Computed values

Compound, Functional, Sc spin moment [Bohr magnetons], Co spin moment [Bohr magnetons]
C15 Co2Sc, PBE+D3, 0.20, 1.00